Calculated properties

Crystal  Space group  System  Method  Remark  Direction-averaged surface stress (tensile positive) [N/m]
4H-metallic silver(101̄0)  P6₃/mmc  Ag termination above 2 Ag  r²SCAN  -  1.0
Cu2 La1 Si2 Y1(101̄2)  P3̄m1  Si termination above Cu  r²SCAN  -  1.3
Nb6 Pd1 Rh1(111)  Pm3̄  a half layer of Pd termination above 3 Nb  r²SCAN  -  2.7
Ti3GeC  Cmcm  (010) surface, ending in half a plane of Ge over 2 Ti  r²SCAN  -  1.0
Li2 Pd1 Sb1(100)  F4̄3m  a half layer of LiPd termination above LiSb  r²SCAN  -  0.5
O3 Tb1 V1(100)  Pnma  2 O termination above Tb  r²SCAN+U  4f levels left out  0.2
Cr3 Ga2 V3(101̄1)  R32  a half layer of Cr termination above VCrGa  r²SCAN  -  1.0
face-centered cubic cobalt metal(110)  -  a half layer of Co termination above Co  r²SCAN  -  2.2
cubic BaVO₃(110)  -  a half layer of O termination above BaVO  r²SCAN  -  -0.8
eta-Fe₅Si₃(101̄1)  -  Fe termination above FeSi  r²SCAN  -  1.1
Ni₃P (trinickel phosphide)  Cmcm  (100)-oriented surface, Ni₃P termination above Ni₃P  r²SCAN  -  1.7
Ni3 Pt1 Si4(012)  P2₁/m  4 Si termination above Ni₃Pt  r²SCAN  -  0.1
Ti6AuGa  Pm-3  (111) surface, ending in half a plane of Au over 3 Ti  r²SCAN  -  1.4
Ba2 Sb2 Zn1(110)  Ibam  Ba termination above Sb  r²SCAN+rVV10  -  0.2
SrRu2As2  I4/mmm  (101) surface, ending in As over Ru  r²SCAN  -  1.3
Al1 Cu1(100)  Pmma  Al1 Cu1 termination above Al1 Cu1  r²SCAN  -  3.2